DFT results

1. zinc-blende BeSe (space group F-43m): DFT-r2SCAN bulk elastic modulus 80 GPa [lab value: bulk modulus 92 GPa (zincblende)]
2. Ba$_2$Pd$_6$SnB (space group R$\bar{3}$m): DFT-r2SCAN bulk elastic modulus 89 GPa
3. Nb3TeI7 (space group P63mc): r2SCAN+D4 bulk elastic modulus 25 GPa
4. Ba5Au2O8 (space group I4/mmm): MACE-MPA-0 (machine-learned potential) bulk elastic modulus 70 GPa
5. ScMgHfFe (space group P4mm): DFT-r2SCAN bulk elastic modulus 71 GPa
6. Li$_4$CoFeS$_4$ (space group P3m1): DFT-r2SCAN bulk elastic modulus 44 GPa
7. Na$_2$YScSe$_2$S$_2$ (space group P2/m): DFT-PBEsol bulk elastic modulus 47 GPa
8. HfMnFe$_4$ (space group F$\bar{4}$3m): DFT-r2SCAN bulk elastic modulus 136 GPa
9. Hf$_3$Fe$_8$Ge (space group R3m): DFT-r2SCAN bulk elastic modulus 158 GPa
10. Y$_4$SnTe$_3$ (space group I4/mmm): r2SCAN+rVV10 bulk elastic modulus 65 GPa
11. C$_{17}$H$_9$Cl$_2$NO$_3$Pb (space group P$\bar{1}$): r2SCAN+rVV10 bulk elastic modulus 14 GPa
12. Hf$_2$MoPd (space group P4/mmm): DFT-r2SCAN bulk elastic modulus 164 GPa
13. Ru$_2$NiAl$_4$ (space group R$\bar{3}$m): MACE-MPA-0 (machine-learned potential) bulk elastic modulus 163 GPa
14. Dy$_2$MoO$_6$ (space group C2/c): DFT-r2SCAN bulk elastic modulus 131 GPa
15. Ti$_4$C$_3$ (space group Cmmm): DFT-r2SCAN bulk elastic modulus 210 GPa
16. V2S5 (space group C2/c): PET-OMat-S (machine-learned potential) bulk elastic modulus 63 GPa
17. C5H7CdCl2N3O3 (space group P-1): r2SCAN+rVV10 bulk elastic modulus 20 GPa
18. Lu$_2$Ge$_2$O$_7$ (space group C2/m): DFT-r2SCAN bulk elastic modulus 142 GPa
19. ScPtGa$_5$ (space group P4/mmm): DFT-r2SCAN bulk elastic modulus 100 GPa
20. C$_{14}$H$_{13}$N$_5$OZn (space group P$\bar{1}$): r2SCAN+rVV10 bulk elastic modulus 15 GPa
21. CuZnF$_5$ (space group P2$_1$/c): DFT-r2SCAN bulk elastic modulus 56 GPa
22. cubic SrTiO$_3$: r2SCAN+D3 bulk elastic modulus 194 GPa [lab value: bulk modulus 172 GPa]
23. C₄H₅EuN₂O₇S (space group P2₁/c, No. 14): r2SCAN+rVV10 bulk elastic modulus 37 GPa
24. Ti$_4$AuC$_2$Sb (space group P$\bar{6}$m2): DFT-r2SCAN bulk elastic modulus 158 GPa
25. pilsenite (Bi$_4$Te$_3$) (space group R$\bar{3}$m): r2SCAN+rVV10 bulk elastic modulus 36 GPa
26. LiClO4 (space group Pnma): DFT-r2SCAN bulk elastic modulus 30 GPa
27. BaSr$_3$Mg$_2$Sb$_2$As$_2$ (space group Cm): DFT-HSE06 bulk elastic modulus 37 GPa
28. YIrAl$_5$ (space group P4/mmm): DFT-r2SCAN bulk elastic modulus 107 GPa
29. Ta$_2$Rh (space group I4/mcm): PET-OMat-S (machine-learned potential) bulk elastic modulus 217 GPa
30. MoPd$_4$Pt$_5$ (space group P4/mmm): DFT-r2SCAN bulk elastic modulus 236 GPa
31. MgCoSb (space group R-3m): DFT-r2SCAN bulk elastic modulus 78 GPa
32. C$_{15}$H$_{14}$BrNO$_4$ (space group P1): r2SCAN+rVV10 bulk elastic modulus 13 GPa